We ran r²SCAN with HSE06 band edges on Ni3Al/ZnO(0001) (remark: this method failed its lab check) and found that its barrier height ΦBn is -0.82 eV and its barrier height ΦBp is 3.32 eV.

When a cadmium-for-silver substitution in hexagonal TiAg2 (P6/mmm) (1 out of 18) is calculated with DFT (LDA) (remark: doubtful: it includes the strain energy of another functional's geometry), the substitution energy E_sub is -0.23 eV.

When K4Fe2O5 (P21/c) is calculated with DFT-HSE06, the calculated lowest direct bandgap is 4.40 eV.

We ran HSE06 + spin-orbit coupling on holes in PdIn6Ga2O8 (Fm-3m) (remark: The holes are so heavy that they may hop rather than move in bands, which the calculation assumes) and found that its thermopower at 900 K for a doping level of 1e+18 cm⁻³ is 889 uV/K, its thermopower at 900 K for a doping level of 1e+19 cm⁻³ is 691 uV/K, its thermopower at 900 K for a doping level of 1e+20 cm⁻³ is 492 uV/K and its thermopower at 900 K for a doping level of 1e+21 cm⁻³ is 291 uV/K.